DFT results

Within r2SCAN+rVV10, FrSbSnTe3 in P21/m, no. 11 is found to have a formation energy relative to the convex hull of 4 meV per atom, a D_calc of 5.77 g cm⁻³ and a ΔE_f with SOC of -0.497 eV per atom.
Within r2SCAN+U+rVV10, Cl7Mn2Rb2Tl in I4/mmm, no. 139 is found to have a m_e* (DOS) of 3.5 m₀, an effective DOS N_c (T = 300 K) of 1.6e+20 cm^-3, an energy offset of the next same-spin conduction band of 0.00 eV, an effective mass of holes of 7.0 m₀, a density-of-states mass m_d* for holes of 7.9 m₀ and an effective DOS N_v (T = 300 K) of 5.6e+20 cm^-3.
K2Co(SO4)2·6H2O in P21/c was studied in r2SCAN+U, where its electric field gradient (EFG) V_zz at potassium nuclei equals -0.62 ×10²¹ V/m², its electric field gradient asymmetry η at the potassium nucleus equals 0.81, its K quadrupolar coupling constant C_Q (absolute value) equals 0.909 MHz, its highest pure quadrupole resonance frequency of potassium equals 0.502 MHz, its electric field gradient (EFG) V_zz at cobalt nuclei equals 10.5 ×10²¹ V/m² and its electric field gradient asymmetry η at the cobalt nucleus equals 0.44.
Within r2SCAN+rVV10+SOC, the (311) surface of BaB6 in Pm-3m (3.8 Å film) (remark: doubtful: it includes the strain energy of another functional's geometry) is found to have a surface formation energy of 2.1 J/m^2.
layered LiRhO2 in R-3m (at 300 K) was studied in r2SCAN, where its 50% quantile of the κ_L-weighted phonon frequency distribution for a 100 nm grain size equals 139 cm^-1 and its 90% quantile of the κ_L-weighted phonon frequency distribution for a 100 nm grain size equals 427 cm^-1.
AlCuGa2La in I-4m2, no. 119 was studied in r2SCAN, where its unscreened Drude plasma energy equals 4.26 eV, its smallest principal value of unscreened ħω_p equals 3.51 eV, its ħω of the lowest plasmon equals 13.92 eV, its solar absorptance of an opaque sample equals 43 %, its daylight transmittance of a 10 nm film equals 20 % and its width of the hyperbolic region equals 0.00 eV.
CrSeTe in C2/m, no. 12 was studied in r2SCAN+rVV10, where its selenium 4p occupation number per atom equals 4.5 and its band center ε_4p − E_F of occupied Se states equals -2.57 eV.
Cs2H5KOZr in I4mm, no. 107 was studied in HSE06, where its minimum optical phonon frequency ω_min at the Γ point (imaginary modes negative) equals 54.13 cm^-1.